Formula & Symmetry & Method & Result \\
\hline
Al$_{3}$GaAs$_{4}$ & Pm$\bar{3}$m & GGA-PBEsol & unit cell volume 145.8 Å³; number of formula units Z 1; volume per atom 18.23 Å³ \\
ScAlGe & Cmcm & r²SCAN & unit cell volume 214.3 Å³; number of formula units Z 4 \\
Cu$_{2}$InScO$_{4}$ & P$\bar{3}$m1 & MACE-MPA-0 (machine-learned potential) & unit cell volume (8 atoms) 109.9 Å³ \\
Ti2TaGe2 & P4/mbm & PET-OMat-S (machine-learned potential) & unit cell volume 162.8 Å³; number of atoms in the cell 10 \\
Sr$_{2}$CaCr$_{3}$Ni$_{3}$P$_{6}$ & F222 & MACE-MPA-0 (machine-learned potential) & unit cell volume (60 atoms) 1031 Å³; volume per atom 17.18 Å³ \\
CaY$_{3}$Bi$_{4}$ & P2/c & r2SCAN+rVV10 & unit cell volume (16 atoms) 507.5 Å³ \\
Cs$_{2}$AuCl & P4/mmm & BEEF-vdW & unit cell volume 168.3 Å³; number of atoms in the cell 4; volume per atom 42.08 Å³ \\
Ti$_{3}$Sn & Pm$\bar{3}$m & HSE & unit cell volume 71.26 Å³; number of atoms in the cell 4 \\
LiGdHg$_{10}$Se$_{4}$S$_{8}$ & Pc & r2SCAN+rVV10 & unit cell volume (Z = 2) 1273 Å³; volume per atom 26.53 Å³ \\
MgO & P3m1 & BEEF-vdW & unit cell volume (Z = 5) 123.1 Å³ \\
Sn(BF4)F & P21 & r2SCAN+rVV10 & unit cell volume (14 atoms) 182.0 Å³; volume per atom 13.00 Å³ \\
Magnéli phase Ti$_{9}$O$_{17}$ & - & GFN1-xTB (tight binding) & unit cell volume (Z = 2) 487.1 Å³ \\
NbCrPt$_{5}$ & Amm2 & r²SCAN & unit cell volume 426.7 Å³; number of formula units Z 4 \\
AgCuIn$_{2}$S$_{2}$Te$_{2}$ & C2 & DFT-LDA & unit cell volume 411.0 Å³; number of formula units Z 2 \\
Na2Bi(CO3)(PO4) & P21/m & r²SCAN & unit cell volume (Z = 2) 342.0 Å³ \\
MoAl$_{5}$ & R$\bar{3}$c & PET-OMAD-S (machine-learned potential) & unit cell volume (hexagonal axes, Z = 6) 546.0 Å³ \\